Q: What does r²SCAN+rVV10 shifted to the HSE06 gap give for monoclinic Cl2 H3 Rb5 in C2/m, monoclinic?
A: The zero-frequency electronic refractive index is 1.58, the optical permittivity ε_opt is 2.49, the real refractive index (589 nm) is 1.61, the optical anisotropy Δn in the long-wavelength limit is 0.003, the Δn at 589 nm is 0.002 and the Abbe number Vd is 26.

Task: estimate the r²SCAN+U+rVV10 shifted to the HSE06 gap result for monoclinic Br8 Fe2 Sb1 in C2/m, monoclinic.
Answer: zero-frequency electronic refractive index 2.95, optical permittivity ε_opt 8.70, real refractive index (589 nm) 2.10, optical anisotropy Δn in the long-wavelength limit 1.741, Δn at 589 nm 0.518 and absorption threshold for vertical transitions at α = 1 μm⁻¹ 0.55 eV